DFT results

Q: What does DFT-HSE06 give for Ge in place of Si at the interface of WSi2(110) on Si(111) (1.95×10¹⁴ per cm²) (remark: an idealized interface; the same calculation in r2SCAN failed its lab check)?
A: The shift of the electron barrier (doped less clean) is -0.01 eV.

Task: estimate the DFT-r2SCAN result for AuZn₃ (P6₃/mmc).
Answer: interband ε2 (3 eV) 18 and interband ε2 (5 eV) 3.2

Q: What does DFT-r2SCAN give for Sr2PtScO6 (C2/m)?
A: The formation energy is -2.52 eV/atom.

Q: What does DFT-r2SCAN give for the (001) surface of NaLa2IrO6 (P21/c) (ending in 0.5 O (out of 2 O) over LaO, LaO, 2 O, NaIr, 2 O, LaO, LaO, 2 O and NaIr, from the bulk band edges)?
A: The surface electron affinity is 3.94 eV.

Task: estimate the r2SCAN+U result for Ce2W3O12 (C2/c).
Answer: elastic constant (C11) 122 GPa, elastic constant (C12) 33.9 GPa, elastic constant (C13) 42.4 GPa, elastic constant (C22) 107 GPa, elastic constant (C23) 45.7 GPa and elastic constant (C33) 117 GPa

Q: What does Stillinger-Weber (force field) give for HgS₂Se₂Zn₃ (R3m)?
A: The shear modulus (Hill average) is 29.64 GPa, the Young's modulus (Hill average) is 78.33 GPa, the elastic constant C11 is 112.1 GPa, the elastic constant C12 is 52.84 GPa, the elastic constant C13 is 50.95 GPa and the elastic constant C33 is 124.6 GPa.

Q: What does r2SCAN+rVV10 shifted to the HSE06 gap give for C₆H₂₀N₂S₆ (P2/c)?
A: The refractive index at long wavelengths is 1.87, the electronic permittivity is 3.49, the refractive index at 589 nm is 1.95, the birefringence at long wavelengths is 0.323, the birefringence at 589 nm is 0.448 and the Abbe number is 9.8.

Task: estimate the DFT-r2SCAN result for Ba₂F₂Te₂Zn (P-4m2).
Answer: formation energy -2.56 eV/atom

Q: What does DFT-r2SCAN give for L12 Mn3Ir (Pm-3m)?
A: The net magnetic moment is 0.93 μB/atom.

Task: estimate the DFT-r2SCAN result for FePd₈ (I4/mmm).
Answer: net magnetic moment 0.70 μB/atom

Task: estimate the DFT-HSE06 result for Cd₂Cl₉FeRb₃ (C2/m).
Answer: sizes of the largest moments within atomic spheres (Fe) 3.60 μB

Q: What does DFT-r2SCAN give for Ca2Ru2Ga (Immm)?
A: The unscreened plasma energy of free electrons is 4.75 eV, the least unscreened plasma energy over polarisations is 1.95 eV, the lowest plasmon is 12.14 eV, the sunlight absorbed by an opaque piece is 45 %, the daylight through a 10 nm film is 28 % and the width of hyperbolic range is 0.27 eV.

Q: What does r2SCAN+D3(BJ) give for N₃SO₂F (fluorosulfuryl azide) (Cc) (at 0.5 GPa)?
A: The lowest optical phonon at the zone centre (negative if imaginary) is 52.30 cm⁻¹.

Q: What does r2SCAN+rVV10 give for NpPb₂Rb₃Se₆ (C2/m)?
A: The net magnetic moment is 0.18 μB/atom.

Task: estimate the r2SCAN+U result for Li5PuO6 (C2/m).
Answer: formation energy -2.35 eV/atom

Task: estimate the DFT-r2SCAN result for Ca2MgZn (P4/mmm).
Answer: quadrupole coupling size (Mg) 2.21 MHz, highest NQR line (Mg) 0.664 MHz, field gradient Vzz (Zn) 1.27 ×10²¹ V/m², field gradient's asymmetry (Zn) 0.00, quadrupole coupling size (Zn) 3.76 MHz and highest NQR line (Zn) 1.13 MHz

Task: estimate the DFT-r2SCAN result for skutterudite PrRu₄Sb₁₂.
Answer: shear modulus 55.1 GPa, Young's modulus 141 GPa, Poisson ratio 0.27, density 8.19 g/cm³, hydrostatic bulk modulus 104 GPa and universal anisotropy index 0.38
Measurements on it find a bulk modulus of 111 GPa (filled skutterudite).

Q: What does DFT-r2SCAN give for Y3Ir (Pnma)?
A: The bulk modulus is 63 GPa.

Task: estimate the DFT-r2SCAN result for chalcopyrite magnesium silicon arsenide (I-42d).
Answer: energy above hull 0.0 meV/atom, cohesive energy 3.45 eV/atom and density 3.59 g/cm³

Task: estimate the DFT-r2SCAN result for monoclinic AlNbO4 (C2/m) (at 600 K).
Answer: lattice thermal conductivity (a) 6.8 W/(m K), lattice thermal conductivity (b) 9.7 W/(m K) and lattice thermal conductivity (c) 7.2 W/(m K)

Task: estimate the DFT-HSE06 result for B₁₀Ba₂O₁₇ (P-1) (remark: it relaxed far from the starting structure).
Answer: calculated least direct gap 7.53 eV

Task: estimate the DFT-PBEsol result for Sc2InAl2N5 (R3m) (remark: doubtful: two programs disagree under PBEsol).
Answer: birefringence (extraordinary less ordinary index) -0.061

Task: estimate the DFT-r2SCAN result for Zr2O(AsO4)2 (Cmce) (at 300 K).
Answer: frequency below which heat is carried (50%) 73 cm-1 and frequency below which heat is carried (90%) 247 cm-1

Task: estimate the r2SCAN+rVV10 result for Cl₆OsRb₂ (I4/mmm).
Answer: mean Bader charge (Rb) 0.88 e, mean Bader charge (Os) 1.52 e and mean Bader charge (Cl) -0.54 e